r²SCAN+rVV10 gives vacancy-ordered double perovskite K2PdCl6 a computed Kane energy EP of the lowest direct interband transition of 0.00 eV and a computed absorption onset relative to the band gap of 0.63 eV.
r²SCAN with independent particles and G0W0's gap, at long wavelengths gives Li4ZrTiO6 [C2] (gap: G0W0, wavelength: 589, thickness: 500) a long-wavelength refractive index (IPA) of 1.96 and an independent-particle birefringence Δn in the long-wavelength limit of 0.077.
r2SCAN gives antiperovskite Rb3AuO [Pm-3m, cubic] a D_calc of 4.67 g/cm³, an energy relative to competing phases of 20 meV/atom and an atomization energy per atom of 2.45 eV atom⁻¹.
RPBE predicts that B1 KI (at 2 GPa) has a computed direct band gap of 4.438 eV. Experimentally, KI (B1 (NaCl-type), Fm-3m) at ambient pressure has a band gap of 6.2 eV.